Within DFT (r2SCAN), rhombohedral V$_{2}$IrN in R3m is found to have a CIELAB lightness L* of 85, an a* (CIELAB colour) of -1, a color parameter b* of -1 and a colour coordinate C* (CIELAB) of 2.

PbSnO3 in Cmcm was studied in hybrid DFT (HSE06), where its formation energy from the elements equals -1.36 eV atom⁻¹.

Within DFT (r2SCAN), cubic Ti$_{8}$CN$_{7}$ in Fm$\bar{3}$m is found to have a calculated VBM–CBM gap of 0.00 eV.

Within DFT (r2SCAN), tetragonal La$_{2}$IrIn$_{8}$ in P4/mmm is found to have a ħΩ_p of 4.5 eV, a square root of the mean-square Fermi velocity of 0.73 ×10⁶ m/s, a sum of the spin-up and spin-down DOS at the Fermi energy of 0.38 per eV per atom, an electron-phonon coupling parameter λ$_{ep}$ of 0.39, a λ$_{tr}$ of 0.40 and a median phonon energy weighted by α_tr²F(ω)/ω of 9.7 meV.

NiRh14Al in P4/mmm was studied in DFT (r2SCAN), where its Ni local moment equals 0.94 Bohr magnetons.

Within r²SCAN+rVV10, orthorhombic C$_{6}$H$_{12}$BNO$_{6}$ in C222$_{1}$ is found to have an E(VB) − E(VB−1) of 0.02 eV.

monolayer InSe on Sn(101) was studied in r²SCAN+rVV10 with HSE06 band edges (remark: this method failed a lab check: a barrier's change between two contacts, against spectra), where its Schottky barrier Φ$_{n}$ equals 0.380 eV and its Schottky barrier Φ$_{p}$ equals 2.03 eV.

Within DFT (r2SCAN), monoclinic Li$_{3}$YNp$_{2}$Se$_{6}$ in C2/m is found to have a hull distance of 11 meV atom⁻¹, a cohesive energy per atom of 4.55 eV atom⁻¹, a density of 6.05 g cm⁻³ and a ΔE$_{f}$ with SOC of -1.785 eV atom⁻¹.

Within DFT (r2SCAN), monoclinic Ra$_{2}$YbAg$_{5}$S$_{6}$ in C2/m is found to have a V/N of 23.9 Å³ per atom.

Within DFT (r2SCAN), rhombohedral Ba$_{3}$SrMg$_{2}$Te$_{2}$O$_{12}$ in R3m (remark: without LO-TO splitting) is found to have a highest phonon wavenumber at q = 0 (without LO–TO splitting) of 746 cm-1.

monoclinic Na$_{3}$Ce$_{2}$PaS$_{6}$ in C2/m was studied in DFT (r2SCAN), where its Ce local moment equals 1.11 Bohr magnetons and its Pa local moment equals 1.15 Bohr magnetons.

tetragonal La$_{2}$Ni$_{4}$Si$_{3}$P in P4mm was studied in DFT (r2SCAN), where its rigidity modulus equals 70.8 GPa, its modulus of elasticity equals 179 GPa, its Poisson coefficient equals 0.26, its density equals 6.51 g cm⁻³, its incompressibility K equals 123 GPa and its elastic anisotropy index Aᵁ equals 0.36.

hexagonal Y$_{6}$GaAs$_{2}$ in P$\bar{6}$2m was studied in optB88-vdW (remark: doubtful: it includes the strain energy of another functional's geometry), where its formation energy from the elements equals -0.80 eV atom⁻¹.

orthorhombic ScSI in Pmmn was studied in optB88-vdW, where its V/N equals 29.6 Å³ per atom.

Within DFT (r2SCAN), tetragonal Pr$_{5}$Mg$_{41}$ in I4/m is found to have a number of electrons outside the atoms per formula unit of 2.94.

orthorhombic Pd$_{3}$CuGa in Cmcm was studied in DFT (r2SCAN), where its mean ε2 over 800–2500 nm (interband only, no Drude term) equals 34.